tetragonal CaNi2GeP [I4mm] by DFT-r2SCAN -> ħω_p (intraband, unscreened) 4.70 eV, smallest eigenvalue of the unscreened plasma frequency tensor 4.47 eV, energy of the lowest plasmon mode 16.84 eV, solar-weighted absorptance of an optically thick sample 46 %, visible light transmission (VLT) through a 10 nm film 42 %, bandwidth of hyperbolic dispersion 0.00 eV